With r2SCAN+rVV10 with HSE06 band edges, we obtain for a gold antisite on the potassium site in AuKSe in Cmcm a zero-phonon energy for hole capture at a centre of charge -2 of 1.83 eV, a Franck–Condon relaxation energy on hole trapping by the -2 charge state of 0.57 eV, a ⟨ħω⟩ (h⁺ capture, initial q = -2) of 9 meV, a lower-bound Huang-Rhys factor for capture of a hole by the defect with charge -2 of 61.9, a classical hole capture barrier (q = -2) of 0.69 eV and an emission peak energy for radiative hole capture in charge state -2 of 1.26 eV.

Calculations on the titanium-aluminum pair (Ti_{Hf}–Al_{Zr}) in ordered Hf0.5Zr0.5O2 in Pc (ordered alloy phase) with PBE0 (remark: the host may rearrange around Al_Zr–Ti_Hf(+1)) yield a donor level (1+/0) above Ev of 0.96 eV.